Simulation summary

According to OFR2, Sc2PtGa3 [P3m1] has a unit cell volume of 105.7 Å³, a number of formula units Z of 1 and a volume per atom of 17.62 Å³.
At the PET-OMat-S (machine-learned potential) level, Nb2AsP [Imm2] shows a unit-cell volume of 136.1 Å³, a number of atoms in the cell of 8 and a volume per atom of 17.01 Å³.
At the DFT-r2SCAN level, Hf2Zr3Zn [P4/mmm, #123] shows a volume of the conventional unit cell (Z = 1) of 129.2 Å³.
At the r2SCAN+rVV10 level, Li2BaS2 [P-3m1, #164] shows a unit cell volume of 112.4 Å³, a number of atoms in the cell of 5 and a volume per atom of 22.49 Å³.